MnRhCoGe (F-43m)
functional: PBEsol+SOC
magnetic moment: 5.01 μB per formula unit

KTlO2 (R-3m)
functional: rev-vdW-DF2
magnetic moment: 0.00 μB/formula unit

PbMnPuO5 (C2/c)
functional: r²SCAN+U
magnetic moment per formula unit: 7.00 μB

NaLiPdS2 (Imm2)
functional: r2SCAN meta-GGA
magnetic moment: 0.00 μB/formula unit

FePtPd3Ir3 (Pmm2)
functional: DFT (PBEsol)
remark: another spin order may be lower
total magnetic moment per formula unit: 3.47 μB

Sr2Au3Hg (P-6m2)
functional: r2SCAN meta-GGA
magnetic moment per formula unit: 0.00 μB

Mg2Be(CN2)3 (Pc)
functional: r²SCAN+rVV10
total spin moment: 0.00 μB/formula unit

Y6MgNi2 (Immm)
functional: r2SCAN meta-GGA
total magnetic moment: 0.00 μB per formula unit

TiCo6Sn3Si3 (P3m1)
functional: AM05
magnetic moment per formula unit: 0.33 μB

C24H22CuN4O8 (P-1)
functional: r²SCAN+rVV10
net magnetic moment: 1.00 μB per formula unit

ScGeTe4 (Cmc21)
functional: r²SCAN0
total spin moment per formula unit: 0.00 μB

ScTa3N6 (Cm)
functional: r2SCAN meta-GGA
total spin moment: 0.00 μB/formula unit

FeSb2F12 (I-42d)
functional: r2SCAN meta-GGA
remark: another spin order may be lower
magnetic moment: 4.00 μB/formula unit

InOOH-type scandium oxide hydroxide
functional: PBE0
net magnetic moment: 0.00 μB per formula unit

LiCrSnSe4 (P2/m)
functional: r²SCAN+rVV10
total spin moment: 0.00 μB/formula unit

Sm5Pt2Bi (I4/mcm)
functional: r2SCAN meta-GGA
remark: 4f moments left out
total spin moment per formula unit: 0.00 μB